Computed values

intermetallic YSc3Cu4 in #123
functional: r2SCAN meta-GGA
resistivity times mean free path along worst axis: 11.7 ×10⁻¹⁶ Ω m²

intermetallic Sc5InGa3 in #193
functional: r2SCAN meta-GGA
resistivity times mean free path along worst axis: 38.3 ×10⁻¹⁶ Ω m²
spin polarisation of current: 0.0 %

intermetallic Ag6GaSn in #123
functional: r2SCAN meta-GGA
resistivity times mean free path along worst axis: 9.82 ×10⁻¹⁶ Ω m²

intermetallic Pt2AgAu in #99
functional: r2SCAN meta-GGA
resistivity times mean free path along worst axis: 15.6 ×10⁻¹⁶ Ω m²